DFT results

Compound	Space group	Functional	Result
Y₃Cu	Pnma	DFT (r2SCAN)	energy above hull 12 meV/atom; cohesive energy 4.17 eV/atom; states at Fermi level 1.04 per eV per atom; unenhanced Sommerfeld coefficient 9.84 mJ/(mol K²); density 4.96 g/cm³
Pd12Sn3Ge	P4/mmm	DFT (r2SCAN)	energy above hull 25 meV/atom; cohesive energy 4.39 eV/atom; states at Fermi level 0.22 per eV per atom; unenhanced Sommerfeld coefficient 8.5 mJ/(mol K²); density 11.27 g/cm³; formation energy with spin-orbit coupling -0.456 eV/atom
Zr₄TiGa₃	Pmm2	DFT (r2SCAN)	energy above hull 112 meV/atom; cohesive energy 4.97 eV/atom; states at Fermi level 0.82 per eV per atom; unenhanced Sommerfeld coefficient 15.44 mJ/(mol K²); density 6.58 g/cm³
InAl₅	P4/mmm	DFT (r2SCAN)	energy above hull 90 meV/atom; cohesive energy 3.30 eV/atom; states at Fermi level 0.42 per eV per atom; unenhanced Sommerfeld coefficient 5.88 mJ/(mol K²); density 3.93 g/cm³